Simulation summary

Compound  Space group  Method  Result
InSn  C2/m, No. 12  PET-OMat-S (machine-learned potential)  conventional cell volume 111.7 Å³; number of atoms in the cell 4
SrGa3  Pm-3m  PBEsol  conventional cell volume 86.88 Å³; number of formula units Z 1
InNaS2  R-3m, No. 166  LDA  conventional cell volume (hexagonal axes) 238.8 Å³; number of atoms in the cell 12
Ga4Mn  Im-3m, No. 229  r2SCAN0  conventional cell volume (Z = 2) 181.0 Å³; volume per atom 18.10 Å³
AlAsGa3Sb3  Pm, No. 6  SevenNet-l3i5 (machine-learned potential)  conventional cell volume 226.3 Å³; number of formula units Z 1; volume per atom 28.28 Å³
NaO6SbSc2  R3, No. 146  r2SCAN  conventional cell volume (hexagonal axes) 363.8 Å³; number of formula units Z 3; volume per atom 12.13 Å³
Fe2MoRh5  I4/mmm, No. 139  r2SCAN  conventional cell volume (16 atoms) 217.4 Å³
InO3Sb  P2_1/c, No. 14  r2SCAN+rVV10  conventional cell volume (40 atoms) 562.0 Å³